r²SCAN gives C54-TiSi2(010)//Si(001) interface, Ni on Ti site (1.35×10¹⁴ cm⁻²) (remark: another sort of site lies lower; the contact is strongly strained; an idealized interface; this method failed its lab check) a relative energy of the interstitial in the interior of C54-TiSi2 (main interface site = 0) of 0.40 eV. r²SCAN gives Y in place of Co at the interface of CoSi2(001) on Si(001), sevenfold (1.69×10¹⁴ per cm²) (remark: another sort of site lies lower; the contact is strongly strained; a lone dopant may differ; an idealized interface; this method failed its lab check) an E_rel of an interstitial in bulk Si vs. the main interface site of 4.89 eV, a relative energy of the impurity substituting for Co at the interface, referenced to the main interface site of 0.00 eV, an energy difference, interfacial interstitial minus principal interface site of -0.19 eV, an energy change on moving the impurity from the main interface site to the Co site in the first atomic layer of CoSi2 of 1.64 eV, an energy at the Co site in bulk CoSi2 relative to the main interface site of 4.44 eV and an energy at the Si site in bulk CoSi2 relative to the main interface site of 4.04 eV. HSE06 predicts that oxygen interstitial at the interface between type-A CoSi2(111) and Si(111) (1.95×10¹⁴ cm⁻²) (remark: the contact is strongly strained; a lone dopant may differ; an idealized interface; the same calculation in r2SCAN failed its lab check) has an E_rel of an interstitial in bulk Si vs. the main interface site of 0.37 eV, an energy difference, interfacial interstitial minus principal interface site of 0.00 eV and an E_rel of an interstitial in the CoSi2 interior vs. the main interface site of 1.53 eV. HSE06 predicts that substitutional Mn on the Al or In site at the In0.5Al0.5As/InP(001) heterointerface (1.43×10¹⁴ cm⁻²) has an energy at the In site in bulk InP relative to the main interface site of 0.03 eV, an energy relative to the main interface site (In site, third atomic layer of InP) of 0.00 eV, an energy change on moving the impurity from the main interface site to the In site in the first atomic layer of InP of -0.01 eV and an energy at the Al site in bulk In0.5Al0.5As relative to the main interface site of -0.04 eV. HSE06 gives F as an interstitial at the interface of TiN(111) on 4H-SiC(0001) (3.05×10¹⁴ per cm²) (remark: the contact is strongly strained; an idealized interface; the same calculation in r2SCAN failed its lab check on Si and Ge) a ΔE of the interstitial in bulk 4H-SiC, referenced to the main interface site of 1.98 eV, an energy difference, interfacial interstitial minus principal interface site of 0.00 eV and an E_rel of an interstitial in the TiN interior vs. the main interface site of 1.38 eV. HSE06 gives tellurium occupying Ge or Si lattice sites at the interface of Si0.5Ge0.5 on (111)-oriented silicon (1.95×10¹⁴ cm⁻²) (remark: the alloy is an ordered stand-in) an E(Si site, interior of Si) − E(main interface site) of 0.05 eV, an energy for Si-site substitution in the second atomic layer of Si with respect to the main interfacial site of 0.00 eV and an energy at the Ge site in bulk Si0.5Ge0.5 relative to the main interface site of 0.12 eV. r²SCAN gives In in place of Si at the interface of SiO2 on Si(111), abrupt model (1.95×10¹⁴ per cm²) (remark: energies inside the insulator are largely the cost of charging the slab; an idealized interface; this method failed its lab check) an E_rel of an interstitial in the SiO2 interior vs. the main interface site of 1.40 eV. r²SCAN predicts that S in place of Si at the interface of NiSi2(111) on Si(111), type B (1.95×10¹⁴ per cm²) (remark: a lone dopant may differ; an idealized interface; this method failed its lab check) has an E(Si site, interior of Si) − E(main interface site) of 0.71 eV, a relative energy ΔE (Si site, Si atomic layer 6, main interface site = 0) of 0.75 eV, a ΔE (substituting for Si in Si atomic layer 3, relative to the main interface site) of 0.77 eV, an energy for Si-site substitution in the second atomic layer of Si with respect to the main interfacial site of 0.64 eV, an energy of the substitutional solute in the first atomic layer on the Si side, relative to the primary interface site of 0.49 eV and an energy change on moving the impurity from the main interface site to the Si site in the first atomic layer of NiSi2 of 0.00 eV. HSE06 predicts that S_Si substitutional defect at the Si(001)-SiO2 interface, rough-interface model (1.69×10¹⁴ cm⁻²) (remark: another sort of site lies lower; energies inside the oxide are probably several eV too high; a lone dopant may differ; an idealized interface; this method failed its lab check) has an E(Si site, interior of Si) − E(main interface site) of 1.52 eV, an energy for Si-site substitution in the second atomic layer of Si with respect to the main interfacial site of 0.00 eV, a relative energy of the impurity substituting for O at the interface, referenced to the main interface site of -1.40 eV and an energy at the Si site in bulk SiO2 relative to the main interface site of 8.51 eV. r²SCAN gives Se in place of Si at the interface of SiO2 on Si(111), abrupt model (1.95×10¹⁴ per cm²) (remark: another sort of site lies lower; energies inside the oxide are probably several eV too high; a lone dopant may differ; an idealized interface; this method failed its lab check) an energy at the O site in bulk SiO2 relative to the main interface site of -0.74 eV. r²SCAN predicts that substitutional Mg on the Ga or In site at the In0.5Ga0.5P/GaAs(001) heterointerface (1.56×10¹⁴ cm⁻²) has an energy at the Ga site in bulk GaAs relative to the main interface site of 0.17 eV, a relative energy when substituting for Ga in the 8th GaAs atomic layer (main interface site = 0) of 0.17 eV, a relative energy E_rel at the gallium site in the 4th atomic plane of GaAs (main interface site as reference) of 0.14 eV, an energy difference ΔE (Ga site in the 2nd GaAs atomic plane minus main interfacial site) of 0.11 eV, an energy change on moving the impurity from the main interface site to the In site in the first atomic layer of In0.5Ga0.5P of 0.14 eV and an energy change on moving the impurity from the main interface site to the Ga site in the first atomic layer of In0.5Ga0.5P of 0.00 eV. HSE06 predicts that carbon replacing silicon at the interface between WSi2(110) and Si(001) (1.12×10¹⁴ cm⁻²) (remark: another sort of site lies lower; an idealized interface; the same calculation in r2SCAN failed its lab check) has an E(Si site, interior of Si) − E(main interface site) of 0.75 eV, a ΔE (substituting for Si in Si atomic layer 3, relative to the main interface site) of 0.00 eV, an energy difference, interfacial interstitial minus principal interface site of -0.71 eV and an energy at the Si site in bulk WSi2 relative to the main interface site of 3.12 eV.